Calculated properties

| Compound | Space group | Case | Theory | Remark | Result |
|---|---|---|---|---|---|
| CMoW | P3m1, no. 156 | on the lattice of HfMoC | DFT-PBEsol | - | in-plane ρ0 × λ (⊥ c) 9.289 10⁻¹⁶ Ω m²; out-of-plane (c-axis) ρλ product 6.414 10⁻¹⁶ Ω m² |
| CN2VZr2 | I4mm, no. 107 | - | DFT-PBEsol | doubtful | in-plane ρ0 × λ (⊥ c) 7.313 10⁻¹⁶ Ω m²; out-of-plane (c-axis) ρλ product 19.14 10⁻¹⁶ Ω m²; Poisson's ratio (Voigt–Reuss–Hill average) 0.248; longitudinal wave velocity of the polycrystalline aggregate 8.333 km/s; polycrystalline transverse sound velocity 4.825 km/s; ΘD (elastic) 714.2 K |
| C2NbSi | P-4m2, no. 115 | - | DFT-r2SCAN | - | in-plane ρ0 × λ (⊥ c) 8.641 10⁻¹⁶ Ω m²; out-of-plane (c-axis) ρλ product 12.82 10⁻¹⁶ Ω m² |
| MoNbSi | P3m1, no. 156 | on the lattice of TaNbSi | DFT-PBEsol | - | in-plane ρ0 × λ (⊥ c) 8.267 10⁻¹⁶ Ω m²; out-of-plane (c-axis) ρλ product 8.812 10⁻¹⁶ Ω m² |
| Nb2TaTi | P4mm, no. 99 | - | DFT-PBEsol | - | in-plane ρ0 × λ (⊥ c) 4.516 10⁻¹⁶ Ω m²; out-of-plane (c-axis) ρλ product 5.535 10⁻¹⁶ Ω m² |
| CHfN2Ti2 | I4/mmm, no. 139 | - | DFT-PBEsol | - | in-plane ρ0 × λ (⊥ c) 8.621 10⁻¹⁶ Ω m²; out-of-plane (c-axis) ρλ product 7.944 10⁻¹⁶ Ω m²; Poisson's ratio (Voigt–Reuss–Hill average) 0.209; longitudinal wave velocity of the polycrystalline aggregate 7.986 km/s; polycrystalline transverse sound velocity 4.841 km/s; ΘD (elastic) 730.9 K |
| Pt | Fm-3m, no. 225 | -1.2% biaxial strain in the (001) plane | DFT-PBEsol | - | in-plane ρ0 × λ (⊥ c) 3.410 10⁻¹⁶ Ω m²; out-of-plane (c-axis) ρλ product 3.529 10⁻¹⁶ Ω m²; energy difference ΔE with respect to the unstrained lattice 3.925 meV per atom; mean in-plane stress σ∥ (positive = tensile) -3.681 GPa |
| L12 Ag3Mg | - | -2.4% biaxial strain in the (001) plane, other dimensions held | DFT-r2SCAN | - | in-plane ρ0 × λ (⊥ c) 8.659 10⁻¹⁶ Ω m²; out-of-plane (c-axis) ρλ product 8.303 10⁻¹⁶ Ω m²; mean in-plane stress σ∥ (positive = tensile) -5.124 GPa |
| body-centered cubic W | - | -1% biaxial strain in the (111) plane | DFT-PBEsol | - | in-plane ρ0 × λ (⊥ c) 7.594 10⁻¹⁶ Ω m²; out-of-plane (c-axis) ρλ product 7.638 10⁻¹⁶ Ω m²; energy difference ΔE with respect to the unstrained lattice 5.490 meV per atom; mean in-plane stress σ∥ (positive = tensile) -5.577 GPa |
| hexagonal B2Nb | - | -1% uniaxial strain along [0001] | DFT-PBEsol | - | in-plane ρ0 × λ (⊥ c) 6.366 10⁻¹⁶ Ω m²; out-of-plane (c-axis) ρλ product 5.702 10⁻¹⁶ Ω m²; energy difference ΔE with respect to the unstrained lattice 1.183 meV per atom; longitudinal stress in uniaxial tension (+) or compression (−) -3.607 GPa |
| Mo | Im-3m, no. 229 | +2% uniaxial strain along [111] | DFT-PBEsol | - | in-plane ρ0 × λ (⊥ c) 5.944 10⁻¹⁶ Ω m²; out-of-plane (c-axis) ρλ product 5.910 10⁻¹⁶ Ω m²; energy difference ΔE with respect to the unstrained lattice 5.416 meV per atom; longitudinal stress in uniaxial tension (+) or compression (−) 5.058 GPa |
| NbWMo | I4mm | - | DFT-PBEsol | - | in-plane ρ0 × λ (⊥ c) 8.212 10⁻¹⁶ Ω m²; out-of-plane (c-axis) ρλ product 9.901 10⁻¹⁶ Ω m² |